Calculated properties

Formula; Space group; Theory; Remark; Result
ReNbS2Se2; P-6m2, no. 187; rev-vdW-DF2; -; "cell volume V 115.3 Å³; number of formula units Z 1"
SnRuSr2O6; C2/m, no. 12; PBEsol; -; cell volume V (20 atoms) 253.6 Å³
Fe5MnSi2; P4/mmm, no. 123; r2SCAN; -; "cell volume V 89.28 Å³; number of formula units Z 1"
InVTiC; P-3m1, no. 164; r2SCAN; -; "cell volume V 113.2 Å³; number of formula units Z 2"
C17H15NO3; P-1, no. 2; r2SCAN+rVV10; -; cell volume V (72 atoms) 660.2 Å³
Mo5Ge3; I4/mcm; r2SCAN; -; cell volume V (32 atoms) 480.6 Å³
SrCF; C2/m; r2SCAN+rVV10; -; "cell volume V 209.2 Å³; number of atoms in the cell 12"
CsCl-type RhZr; -; r2SCAN; -; "cell volume V 35.32 Å³; number of formula units Z 1"
RhMo3; Pm-3n, no. 223; r2SCAN; -; "cell volume V 122.1 Å³; number of atoms in the cell 8"
MgSiO3; C2/m, no. 12; RPBE; -; "cell volume V 213.8 Å³; number of atoms in the cell 20; volume per atom 10.69 Å³"
Hf2SnBiSb2; Cm; BEEF-vdW; -; "cell volume V 603.1 Å³; number of formula units Z 4; volume per atom 25.13 Å³"
Sc4Si; P-421c, no. 114; r2SCAN; -; cell volume V (Z = 2) 227.4 Å³
YKSTe; R3m, no. 160; LAK; -; cell volume V (hexagonal axes, Z = 3) 373.1 Å³
Mo2B3; Cmcm; r2SCAN; -; cell volume V (20 atoms) 187.0 Å³
CaSb2; P21/m, no. 11; MS0; -; "cell volume V 169.4 Å³; number of atoms in the cell 6"
WV2O8; Cm, no. 8; r2SCAN; -; "cell volume V 284.9 Å³; number of atoms in the cell 22"
VIn7Se20; P1, no. 1; r2SCAN+rVV10; -; cell volume V (Z = 1) 784.3 Å³
Y2S3; R-3, no. 148; r2SCAN+rVV10; -; "cell volume V (hexagonal axes, Z = 6) 785.1 Å³; volume per atom 26.17 Å³"
Ta2CS; P63/mmc, no. 194; r2SCAN+rVV10; -; cell volume V (Z = 2) 108.2 Å³
TaPt; Cmcm; LDA; -; "cell volume V 128.7 Å³; number of formula units Z 4"
Zn4CaSrP4; C2/m, no. 12; r2SCAN; -; "cell volume V 395.4 Å³; number of formula units Z 2"
FeMg2Cl6; Fm-3m, no. 225; PBEsol; doubtful; "cell volume V 709.2 Å³; number of atoms in the cell 36"
BiMg2O6P; Cmcm, no. 63; HSE06; -; cell volume V (40 atoms) 494.4 Å³
Pb23FeSn8Te32; Cm; r2SCAN+rVV10; -; "cell volume V (128 atoms) 4284 Å³; volume per atom 33.47 Å³"
AlTi2; P63/mmc, no. 194; MEAM (force field); -; "cell volume V 103.7 Å³; number of formula units Z 2"
K2SeBr6; Fm-3m; LDA; -; cell volume V (Z = 4) 1044 Å³
Al2Cu2STe3; C2, no. 5; PBEsol; -; "cell volume V 390.4 Å³; number of formula units Z 2"
Al2GaLi3As2Te2Br2; P-4m2, no. 115; r2SCAN+rVV10; -; "cell volume V 304.1 Å³; number of formula units Z 1; volume per atom 25.34 Å³"
Bi3LiO4Cl2; Amm2, no. 38; r2SCAN; -; "cell volume V 362.2 Å³; number of atoms in the cell 20; volume per atom 18.11 Å³"
Pb5C3Ge2; I-4m2, no. 119; HSE06; -; "cell volume V 465.2 Å³; number of formula units Z 2; volume per atom 23.26 Å³"
PdSi2; I4/mcm; SevenNet-0 (machine-learned potential); -; "cell volume V 179.3 Å³; number of formula units Z 4"
Zn2Pt4HfY; P-6m2, no. 187; r2SCAN; -; cell volume V (8 atoms) 141.8 Å³